1. AuGaTe2 (space group Ibam), sheet, 1 layer: PET-OMAD-S+D3(BJ) (machine-learned potential) cleavage energy 0.80 J/m2
2. TaNiTe2 (space group Pmna), sheet, 1 layer: r2SCAN+rVV10 cleavage energy 0.39 J/m2
3. rhombohedral La2GeI2 (space group R-3m), 2D slab, 1 layer thick: r2SCAN+D3(BJ) cleavage energy 0.21 J/m2
4. MoReS3Te (space group Pmn21), sheet, 2 layers: r2SCAN+D3(BJ)-ATM cleavage energy 0.37 J/m2
5. monoclinic ordered InSe0.75S0.25 (space group P2/m), 2D slab, 1 layer thick: rVV10 cleavage energy 0.32 J/m2
6. ZrP2O6F2 (space group P-3m1), sheet, 1 layer: SevenNet-0+D3(BJ) (machine-learned potential) cleavage energy 0.33 J/m2
7. B2S2O9 (space group C2), sheet, 3 layers: r2SCAN+D3(BJ) cleavage energy 0.22 J/m2
8. RhTeBr (space group C2/m), sheet, 1 layer: r2SCAN+D3(BJ)-ATM cleavage energy 0.25 J/m2